First-principles data

Sc$_3$RuC$_4$ (scandium ruthenium carbide) (space group No. 12), spin-orbit: if heavy / phonons alone in r2SCAN, at 300 K / phonon-limited electrical resistivity at room temperature 46.06 μΩ cm / 300 K mean free path of conduction electrons 8.5 nm
MnTi2O5 (space group Cmcm) / r2SCAN+U and HSE06 / high-frequency dielectric constant 4.81 / ionic dielectric constant 18.8 / optical refractive index 2.19 / refractive index anisotropy (Δn) 0.114 / reflectance R (hν < E$_g$) 0.140 / electronic contribution to the polarizability 12.7 Å³ per formula unit
ScAg$_2$Ga intermetallic (space group No. 194) / r²SCAN / Drude plasma frequency 4.34 eV / square root of the mean-square Fermi velocity 4.81 ×10⁵ m/s / ρλ 13.8 ×10⁻¹⁶ Ω m² / ω$_p$,min 3.29 eV / plasma frequency along the direction where it is highest 4.77 eV / ρ$_{0λ}$ along the best axis 12.2 ×10⁻¹⁶ Ω m²
B2 PtAl (space group Pm-3m) / GGA-PBEsol / cell volume per atom 14.3 Å³/atom
TiMoTeSeS$_2$ (space group No. 164), temperature: 300, bands: hse06, doping: 20 / Boltzmann transport with scattering in proportion to the density of states (r2SCAN's bands fitted to HSE06's, with spin-orbit coupling) / Seebeck coefficient at room temperature and an electron concentration of 10²⁰ cm⁻³ with a scattering rate proportional to the density of states -142 uV/K / Seebeck coefficient at room temperature and a hole concentration of 10²⁰ cm⁻³ (scattering rate proportional to the DOS) 108 uV/K
Y$_4$Pd$_{15}$Bi intermetallic (space group No. 123) / r²SCAN / total magnetic moment per atom 0.00 μ_B/atom
TlIn2NpO8 (space group Cmmm) / r2SCAN shifted to the HSE06 gap / calculated absorption threshold measured from the band-gap energy 0.28 eV / optical absorption edge at 10 μm⁻¹ (direct transitions only) 3.78 eV / direct absorption coefficient at 589 nm 0.00 per μm / photovoltaic efficiency limit of a 0.5 μm film from direct optical transitions 5.0 %
BaSrIn intermetallic, film with its surfaces parallel to the (110) planes, around 14 Å in thickness / r²SCAN / N(E) within ~0.2 eV of E$_F$ 1.454 states/eV per atom
WGe$_2$ (tungsten germanide) (space group No. 139) / PBEsol with spin–orbit coupling / median phonon energy weighted by contribution to the resistivity at 77 K 15 meV
Cu$_2$MnTiO$_6$ (copper manganese titanium oxide) (space group No. 10) / r2SCAN+U (remark: the magnetic order is undecided) / maximum local moment m$_{max}$ 2.66 Bohr magnetons / saturation magnetisation μ_0M_s 0.11 T
La3MgAlS7 (space group P63), electrons / HSE06 with spin–orbit coupling / thermopower S with 1e+18 carriers/cm³ at room temperature -517 uV/K / thermopower S with 1e+19 carriers/cm³ at room temperature -321 uV/K / thermopower S with 1e+20 carriers/cm³ at room temperature -142 uV/K
C$_{13}$H$_{11}$CuNO$_4$ (space group No. 9) / r2SCAN+rVV10 / E_above_hull 192 meV/atom / crystal binding energy relative to isolated atoms 5.16 eV per atom / calculated density 1.86 g cm⁻³
YGe in contact with Ge(110) / r²SCAN / interface energy 0.74 J m-2
Na$_2$Cu(SeO$_4$)$_2$ (space group No. 2) / r²SCAN / cell volume per atom 14.3 Å³/atom
Mg2GaAl2 (space group Cmmm) / r²SCAN / magnitude of the Ga quadrupole coupling constant 15.8 MHz / highest nuclear quadrupole resonance frequency of gallium 7.94 MHz / main component V$_{zz}$ of the EFG tensor at Al -1.13 ×10²¹ V/m² / Al quadrupolar asymmetry parameter η$_Q$ 0.92 / magnitude of the Al quadrupole coupling constant 4.01 MHz / highest nuclear quadrupole resonance frequency of aluminum 1.07 MHz
MgZr$_6$Rh$_5$ intermetallic (space group No. 71) / r²SCAN / hyperbolic bandwidth 0.00 eV / average interband dielectric loss factor ε″ over the 800–2500 nm band 51
In3I2Cl (space group I4/mmm) / r2SCAN+rVV10 / E_above_hull 97 meV/atom / crystal binding energy relative to isolated atoms 2.61 eV per atom / calculated density 4.65 g cm⁻³ / formation energy E$_f$ calculated with spin–orbit coupling (SOC) -0.574 eV per atom
hexagonal MnCoGe, biaxially strained by +2.4% in the (10$\bar{1}$0) plane / r²SCAN / total magnetic moment per atom 1.47 μ_B/atom; vs measured: unstrained MnCoGe (Ni2In type, P63/mmc): saturation moment per atom 0.92 μB (approximate)
Cu2AgAu8 (space group Cmmm) / r²SCAN / DOS at E$_F$ with SOC 0.25 per eV per atom
TaMo2Si6 (space group C222) / r²SCAN / DOS at E$_F$ with SOC 0.26 per eV per atom
C2H5N4O3PZn (space group P21/c) / r2SCAN+rVV10 / band gap pressure coefficient -11.6 meV/GPa / calculated volumetric deformation potential of the energy gap 0.23 eV / calculated derivative of the smallest direct gap with respect to ln V 0.05 eV / K 19.7 GPa
In$_2$PbF$_4$ (indium lead fluoride) (space group No. 139) / r2SCAN+rVV10 / directional harmonic mean hole mass ⟨1/m$_h$*⟩⁻¹ 1.755 m_e / arithmetic mean of the Voigt and Reuss shear moduli 17.63 GPa / Young's modulus E in the Hill approximation 45.02 GPa / elastic constant C$_{11}$ 55.51 GPa / elastic constant C$_{12}$ 35.23 GPa
α-quartz SiO$_2$, $\mathrm{Ge_{Si}}$–$\mathrm{Sn_{Si}}$ / HSE (remark: the host may rearrange around Ge_Si–Sn_Si(-2); a lower state of Ge_Si–Sn_Si(-2) may be missing) / association energy for n-type limit, E$_F$ = E$_c$ (energy cost of separating the pair) 0.86 eV
Rb3Ce2PuTe6 (space group C2/m) / r2SCAN+rVV10 / magnitude of the spin contribution to the cerium magnetic moment in the presence of SOC 1.02 Bohr magnetons / magnitude of the spin contribution to the plutonium magnetic moment in the presence of SOC 4.79 Bohr magnetons / total spin moment (SOC included) 2.87 μB per formula unit
CaSi$_2$Se$_2$ (space group No. 164), (01$\bar{1}$2) slab / r2SCAN+rVV10 (remark: perhaps lowered by a distortion) / surface energy 0.89 J m-2
BaSiTeO$_6$ (space group No. 149), (10$\bar{1}$1) slab / r²SCAN (remark: may be polar) / surface energy 0.91 J m-2
Sr$_2$HfO$_4$ (strontium hafnium oxide) (space group No. 138) / r2SCAN, harmonic / max. phonon freq. (r2SCAN) 822 1/cm / r2SCAN minimum phonon frequency ω$_{min}$ over cell-doubling modes (< 0 if imaginary) 35 1/cm / upper edge divided by lower edge of the lowest-frequency gap in the r2SCAN phonon spectrum (set to 1 without a gap) 1.11 / volumetric heat capacity at 298 K in the harmonic approximation (r2SCAN) 2.285 MJ/(m³·K)
ScAlN2 (space group P4/nmm), at 4.5 GPa / r²SCAN / lowest optical phonon frequency at Γ (imaginary shown as negative) 142.9 1/cm
NdNiB$_5$O$_{10}$ (space group No. 14) / r2SCAN+U / Pugh ratio (K/G) 1.99 / longitudinal acoustic velocity 7.91 km/s / shear sound velocity 4.34 km/s / average sound speed v$_{avg}$ 4.84 km/s / θ$_{Debye}$ 689 K / glass limit of κ$_{lat}$ 2.1 W m⁻¹ K⁻¹
PdCu$_4$ intermetallic (space group No. 84) / r²SCAN / ⟨V$_{Bader}$⟩(Pd) 15.4 Å3 / ⟨V$_{Bader}$⟩(Cu) 11.4 Å3
PtSb in contact with 6H-SiC(0001) / r²SCAN / interface energy 0.89 J m-2
Zr$_{12}$Tl$_3$Sn intermetallic (space group No. 47) / r²SCAN / calculated density 8.42 g cm⁻³ / decomposition energy (negative if stable) 8 meV/atom / crystal binding energy relative to isolated atoms 5.09 eV per atom / total DOS at the Fermi energy 0.92 per eV per atom